{"compound": "AgAlSe2O8", "space_group": "C2/m", "method": "PET-MAD-S 1.6 (machine-learned potential)", "unit cell volume [Å³]": 311.3, "number of formula units Z": 2}
{"compound": "hexagonal GOS", "space_group": "P-3m1", "method": "MACE-MPA-0 (machine-learned potential)", "unit cell volume [Å³]": 86.61, "number of atoms in the cell": 5, "volume per atom [Å³]": 17.32}
{"compound": "In2AlGaNAs3", "space_group": "Cm", "method": "PBEsol", "unit cell volume [Å³]": 344.3, "number of formula units Z": 2}
{"compound": "SrZn2", "space_group": "Imma", "method": "r2SCAN", "unit cell volume [Å³]": 280.0, "number of atoms in the cell": 12, "volume per atom [Å³]": 23.33}
{"compound": "Sn4GeSiC2", "space_group": "Pm", "method": "PBEsol", "unit cell volume [Å³]": 176.9, "number of formula units Z": 1, "volume per atom [Å³]": 22.11}
{"compound": "ZrTiNbN3", "space_group": "C2", "method": "r2SCAN", "unit cell volume (12 atoms) [Å³]": 129.8, "volume per atom [Å³]": 10.82}
{"compound": "LaPdAu11", "space_group": "C2/m", "method": "r2SCAN", "unit cell volume [Å³]": 496.9, "number of formula units Z": 2, "volume per atom [Å³]": 19.11}
{"compound": "W5TiN6", "space_group": "P3m1", "method": "rMS-RPBEl", "unit cell volume (Z = 1) [Å³]": 141.6}
{"compound": "La6MoO12", "space_group": "R-3", "method": "r2SCAN", "unit cell volume (hexagonal axes) [Å³]": 912.0, "number of atoms in the cell": 57}
{"compound": "Sc3Se3S", "space_group": "Cm", "method": "r2SCAN", "unit cell volume (Z = 2) [Å³]": 309.4}
{"compound": "Pb5SnTe6", "space_group": "C2/m", "method": "r2SCAN", "unit cell volume [Å³]": 827.7, "number of atoms in the cell": 24, "volume per atom [Å³]": 34.49}
{"compound": "HfSiC2", "space_group": "Pmc21", "method": "r2SCAN", "unit cell volume [Å³]": 101.3, "number of formula units Z": 2}
{"compound": "Cs2PdClBr3", "space_group": "Amm2", "method": "r2SCAN+SOC", "unit cell volume (Z = 2) [Å³]": 579.4}
{"compound": "IrCo2Ni", "space_group": "Pmm2", "method": "PET-OMat-S (machine-learned potential)", "unit cell volume (4 atoms) [Å³]": 47.69}
{"compound": "Ta2NbS6", "space_group": "C2/m", "method": "r2SCAN+D4", "unit cell volume [Å³]": 365.8, "number of atoms in the cell": 18}
{"compound": "PtPd2NiSi4", "space_group": "Pm", "method": "LDA", "unit cell volume (Z = 1) [Å³]": 109.6, "volume per atom [Å³]": 13.70}